DFT results

| formula | space group | method | work function of the layer [eV] | layer thickness between outermost atomic planes [Å] | center-to-center distance between adjacent layers in the bulk [Å] | closest atomic contact between neighboring layers [Å] |
|---|---|---|---|---|---|---|
| SnIrSe$_{3}$ (tin iridium selenide) | P2$_{1}$/m, #11 | r2SCAN+rVV10 | 5.35 | 6.23 | 9.03 | 3.72 |